Calculated properties

* Al2CoFe5 (Pbam, No. 55): PBEsol+DMFT computed band gap 0.00 eV
* Na2(HPO3F)2·5H2O (C2/c): r2SCAN+rVV10 ΔHf -1.65 eV/atom
* Fe2VSi (Fm-3m): PBEsol+DMFT at 600 K with a fixed double counting relative DMFT spectral weight of the magnetic ions at the poorer gap edge (taken as 0 for no gap or a gap set by a wide band) 0.00 %, mean long-time local moment on iron in dynamical mean-field theory 0.59 μ_B
* Cs2LiP (Cmcm): r2SCAN+rVV10 computed band gap 1.55 eV
* Cr3O8 (C2/m, No. 12): r2SCAN+U+rVV10 theoretical density 3.45 g/cm³, E_hull (compound itself excluded from the hull) 99 meV per atom
* CuNi2(PO4)2 (P21/c), (011) surface, ending in Ni over half a plane of O and O, from the bulk band edges: r2SCAN+U CBM depth below vacuum 4.82 eV
* IrY6S4 (Cmcm, No. 63): r2SCAN mean Bader basin volume V_Bader of Y 16.8 Å^3, mean Bader basin volume V_Bader of Ir 41.1 Å^3, mean Bader basin volume V_Bader of S 27.0 Å^3
* Ca2Sr2SbAsO (I4mm, No. 107): r2SCAN+rVV10 (remark: without LO-TO splitting) highest optical phonon frequency at Γ 341 cm^-1